Computed values

[GGA-PBE] Ca3Ag3P2As (space group P-6): unit cell volume (Z = 1) = 186.4 Å³
[r²SCAN] brookite (titanium dioxide): unit cell volume = 257.3 Å³, number of formula units Z = 8
[r²SCAN] La3Au3Sb4 (space group I-43d): unit cell volume = 1065 Å³, number of atoms in the cell = 40
[r²SCAN] MgYNi2Si2 (space group P-3m1, No. 164): unit cell volume = 93.57 Å³, number of formula units Z = 1